Computed values

formula & symmetry & case & functional & remark & V/N [Å^3/atom] \\
\hline
Hf2Mn3Ir & R-3m, #166 & biaxial ε_∥ = -2%, (11-20) plane & r²SCAN & not the ground state & 15.6 \\